DFT results

At the DFT-r2SCAN level, Sr₃MgGe₂O₈ [P2₁/c, no. 14] shows a cell volume of 381.4 Å³ and a number of atoms in the cell of 28.

At the PET-OMAD-S (machine-learned potential) level, Ba3Ca [P63/mmc] shows a cell volume of 429.4 Å³ and a number of formula units Z of 2.

At the DFT-PBE level, RbCa₂AsSe [I4̄m2, no. 119] shows a cell volume of 411.4 Å³ and a number of atoms in the cell of 10.

At the DFT-r2SCAN level, Sc₅Co [C2/m, no. 12] shows a cell volume of 262.4 Å³ and a number of atoms in the cell of 12.

At the DFT-r2SCAN level, Sc₃Pt [Pnma, no. 62] shows a cell volume (Z = 4) of 348.5 Å³.

According to r²SCAN+rVV10, Ca₃AlAs₃ [Pnma, no. 62] has a cell volume of 679.8 Å³, a number of formula units Z of 4 and a volume per atom of 24.28 Å³.

At the PET-OMat-S (machine-learned potential) level, Ru₂Al₃ [I4/mmm, no. 139] shows a cell volume of 138.4 Å³, a number of atoms in the cell of 10 and a volume per atom of 13.84 Å³.

At the DFT-r2SCAN level, TlSe-type TlInSe₂ shows a cell volume of 461.8 Å³ and a number of atoms in the cell of 16.